{"formula": "AlVB", "sg": "Cmcm, No. 63", "xc": "DFT (r2SCAN)", "unit cell volume [Å³]": 130.0, "number of formula units Z": 4}
{"formula": "Ga₂Cd₃MgCa₆", "sg": "I4mm, No. 107", "xc": "DFT (r2SCAN)", "volume of the conventional unit cell (24 atoms) [Å³]": 648.6}
{"formula": "TiCu2", "sg": "P4/nmm", "xc": "DFT-LDA", "unit cell volume (6 atoms) [Å³]": 75.77}
{"formula": "ordered Cd₀.₈Hg₀.₂O", "sg": "C2/m, No. 12", "xc": "DFT (r2SCAN)", "cell volume V (20 atoms) [Å³]": 269.0, "volume per atom [Å³]": 13.45}
{"formula": "ICl", "sg": "P21/c", "xc": "r²SCAN+rVV10", "unit cell volume (Z = 8) [Å³]": 533.4}
{"formula": "Ni₁₂Lu₂As₇", "sg": "P6̄, No. 174", "xc": "DFT (r2SCAN)", "unit-cell volume (21 atoms) [Å³]": 280.3}
{"formula": "LiNO3", "sg": "R-3c", "xc": "r²SCAN+rVV10", "unit cell volume (hexagonal axes, 30 atoms) [Å³]": 276.6, "volume per atom [Å³]": 9.220}
{"formula": "IrAl₈In₇O₂₄", "sg": "P3̄m1, No. 164", "xc": "r²SCANh", "unit cell volume [Å³]": 426.8, "number of atoms in the cell": 40, "volume per atom [Å³]": 10.67}
{"formula": "ReW3S4Se4", "sg": "Imm2", "xc": "HSE06+D3(BJ)", "cell volume V [Å³]": 428.0, "number of atoms in the cell": 24}
{"formula": "ZnHg₂Te₃", "sg": "Imm2, No. 44", "xc": "DFT (PBE)", "cell volume V [Å³]": 411.5, "number of formula units Z": 2, "volume per atom [Å³]": 34.29}
{"formula": "Sn₄Pd", "sg": "Ccce, No. 68", "xc": "DFT (PBE)", "conventional cell volume (Z = 4) [Å³]": 498.3}
{"formula": "Al₂CoNi₂FeMn₂", "sg": "P4̄m2, No. 115", "xc": "DFT (r2SCAN)", "remark": "doubtful: the cells may be in different spin or electronic states, so their differences needn't come from the stated change", "cell volume (Z = 1) [Å³]": 93.45}